Simulation summary

Compound; Space group; System; Functional; Remark; Result
Ti3Ni2In3; P-62m; -; DFT-PBEsol; -; "average DOS within approximately ±0.2 eV of the Fermi level 1.007 states/eV per atom; spin polarisation near the Fermi level 7.45 %; maximum local spin moment 0.069 Bohr magnetons"
KNaWO2F4; P4/nmm; -; DFT-r2SCAN; -; "2p orbital population per F atom (occupied states) 5.6; centroid of the occupied F 2p PDOS (E_VBM = 0) -4.40 eV"
Bi2OSe2; Cmc2_1; -; r²SCAN and r²SCAN+rVV10; signs depend on the cell's orientation; "r33^el -4.24 pm/V; r51^el 0.93 pm/V; r23^el 0.59 pm/V; r42^el 0.67 pm/V; r13^el 0.71 pm/V"
SnO; Pmn2_1; +1.2% shear deformation between [100] and [001]; rev-vdW-DF2; doubtful: it relaxed to a cell whose proportions differ from the given one's by over 8%; "elastic strain energy 0.167 meV atom⁻¹; shear component of the stress tensor 0.230 GPa"
GdYO2Br2; P4mm; -; r²SCAN+rVV10; -; energy separation to the next valence band of the same spin 0.05 eV
Ru3GaGe2; P4/mmm; -; DFT-r2SCAN; -; "elastic stiffness C11 422 GPa; elastic stiffness C12 138 GPa; elastic stiffness C13 137 GPa; elastic stiffness C33 415 GPa; elastic stiffness C44 51.4 GPa; elastic stiffness C66 57.8 GPa"
amorphous Ge25Se38Te37; -; -; r²SCAN+rVV10; a learned potential made the glass; ρ 4.79 g/cc
CrTa2F12; P-1; -; r²SCAN+U+rVV10; -; "valence-band effective DOS at 300 K 2e+21 cm^-3; energy separation to the next valence band of the same spin 1.05 eV"
VSbF10; P-1; -; r²SCAN+rVV10; -; energy separation ΔE to the next valence band 0.00 eV
SbI3 on PtSeTe; -; -; r²SCAN+rVV10 with HSE06 band edges; this method failed a lab check: barrier for holes; valence-band offset (PtSeTe minus SbI3) 1.59 eV
FeGeP6; C2/m; -; DFT-r2SCAN; -; resistivity–mean free path product along the worst axis 209 ×10⁻¹⁶ Ω m²
TbVB4; Pbam; -; DFT-r2SCAN; -; "imaginary part of the dielectric constant due to interband transitions at 3 eV 12; imaginary part of the dielectric constant due to interband transitions at 5 eV 9.7"